First-principles data

[r²SCAN with HSE06 band edges] wurtzite BeTe, interstitial Cu: zero-phonon line energy E_ZPL for capture of a hole by the defect with charge 0 = 1.99 eV, relaxation energy for hole capture in charge state 0 = 0.18 eV, mean phonon energy of the q → q + 1 hole-capture transition with q = 0 = 51 meV, Huang–Rhys factor (lower bound) for hole capture in the 0 charge state = 3.6, classical energy barrier for hole capture by multiphonon emission at charge 0 = 4.43 eV, free-to-bound emission peak (radiative hole capture, initial q = 0) = 1.81 eV